Crystal; Space group; Theory; Result
Sc₃Zr₂TaN₆ (scandium zirconium tantalum nitride); C2/m, monoclinic; r²SCAN; "ε2 at 0.5 eV excluding the intraband (Drude) term 29; ε2 at 0.75 eV excluding the intraband (Drude) term 8.6; ε2 at 1 eV excluding the intraband (Drude) term 21; ε2 at 1.25 eV excluding the intraband (Drude) term 10; ε2 at 1.5 eV excluding the intraband (Drude) term 4.9; ε2 at 2 eV excluding the intraband (Drude) term 1.8"
Ba₂Au₂BiSb (barium gold bismuth antimonide); P-6m2, hexagonal; r2SCAN+rVV10; "ε2 at 3 eV excluding the intraband (Drude) term 9.2; ε2 at 5 eV excluding the intraband (Drude) term 6.7"
Ti₃Mn₃Ge₂Si; P-62m, hexagonal; r²SCAN; "ε2 at 3 eV excluding the intraband (Drude) term 15; ε2 at 5 eV excluding the intraband (Drude) term 8.4"
CeMgZn₂ intermetallic; Fm-3m, cubic; r²SCAN; "ε2 at 3 eV excluding the intraband (Drude) term 14; ε2 at 5 eV excluding the intraband (Drude) term 5.7"
InTi₃S₆ (indium titanium sulfide); R-3, rhombohedral; r²SCAN; "ε2 at 3 eV excluding the intraband (Drude) term 4.1; ε2 at 5 eV excluding the intraband (Drude) term 8.4"
Zr₂ZnAl intermetallic; P4/mmm, tetragonal; r²SCAN; "ε2 at 3 eV excluding the intraband (Drude) term 14; ε2 at 5 eV excluding the intraband (Drude) term 8.5"
Ca₃Rh₂Ge₄ (calcium rhodium germanide); C2/m, monoclinic; r²SCAN; "ε2 at 3 eV excluding the intraband (Drude) term 10; ε2 at 5 eV excluding the intraband (Drude) term 6.6"
Cu₂InSn intermetallic; Pmm2, orthorhombic; r²SCAN; "ε2 at 0.5 eV excluding the intraband (Drude) term 92; ε2 at 0.75 eV excluding the intraband (Drude) term 74; ε2 at 1 eV excluding the intraband (Drude) term 61; ε2 at 1.25 eV excluding the intraband (Drude) term 45; ε2 at 1.5 eV excluding the intraband (Drude) term 26; ε2 at 2 eV excluding the intraband (Drude) term 20"